Compound; Symmetry; Case; Theory; Remark; Result
LuScO3; Pnma; electrons; HSE06 + spin-orbit coupling; -; "Seebeck coefficient at 300 K (doping 1e+18 per cm³) -665 μV/K; Seebeck coefficient at 300 K (doping 1e+19 per cm³) -468 μV/K; Seebeck coefficient at 300 K (doping 1e+20 per cm³) -275 μV/K; Seebeck coefficient at 300 K (doping 1e+21 per cm³) -121 μV/K"
YAgAl3; I4mm; -; r²SCAN; -; "permittivity at 633 nm (ε1) -0.77; permittivity at 633 nm (ε2) 28"
tetragonal YNbO4; I41/a; -; r²SCAN; -; "mean Bader charge (Y) 2.31 e; mean Bader charge (Nb) 2.79 e; mean Bader charge (O) -1.28 e"
Sr2ScRhO6; Fm-3m; -; r²SCAN; -; "absorption of a small sphere in water (400 to 700 nm) 10 μm²/μm³; absorption of a small sphere in water (700 to 1350 nm) 4.7 μm²/μm³"
(Al2O3)0.9(Nb2O5)0.1 glass; -; -; r2SCAN+rVV10; a learned potential made the glass; "density 3.453 g/cm³; Young's modulus 155.525 GPa; mean coordination of the cations 4.732; mean bond length 1.833 Å; formation energy -3.181 eV/atom"
ordered AgInSe1.5S0.5; C2; Sr replacing Ag (SrAg), Δμ at the growth limit of lowest defect ΔH_f; r2SCAN+rVV10 with HSE06 band edges; -; "formation energy with Fermi level at valence band top (charge +1) 0.55 eV; formation energy with Fermi level at valence band top (charge 0) 1.70 eV"
cryolite-type Na3GaF6; -; -; r²SCAN; -; "elastic constant (C11) 89.8 GPa; elastic constant (C12) 41.9 GPa; elastic constant (C13) 29.9 GPa; elastic constant (C22) 109 GPa; elastic constant (C23) 32.1 GPa; elastic constant (C33) 93.5 GPa"
Cr3Si-type Mo3Si; -; (110) face, outermost layer a half-occupied layer of Si, subsurface Mo; r²SCAN; -; work function 4.6 eV
Ca2Pd4Bi3; Cmce; -; r²SCAN; -; "plasma frequency 3.19 eV; rms Fermi velocity 5.24 ×10⁵ m/s; resistivity times mean free path 27.4 ×10⁻¹⁶ Ω m²; lowest plasma frequency 3.18 eV; highest plasma frequency 3.21 eV; resistivity times mean free path along best axis 25.7 ×10⁻¹⁶ Ω m²"
tetragonal zircon BiVO4; -; -; r2SCAN+rVV10; -; energy of formation -2.2 eV per atom
C16H16BrF3O2; P21; -; HSE06; -; calculated band gap 4.1 eV
Ta5CrMn4; P4/mmm; -; r²SCAN; -; net moment 0.1 μB per atom